Simulation summary

compound, symmetry, theory, result
Ni2IrGa2, Immm, DFT (LDA), unit cell volume 483.2 Å³; number of atoms in the cell 40
SrMg2Ga2N4, Cm, DFT (r2SCAN), unit cell volume 230.9 Å³; number of formula units Z 2; volume per atom 12.83 Å³
W2Mo3N5, P-6m2, MACE-MPA-0 (machine-learned potential), unit cell volume (10 atoms) 99.01 Å³
Tl2HSI, P4mm, DFT (r2SCAN), unit cell volume (5 atoms) 150.1 Å³; volume per atom 30.01 Å³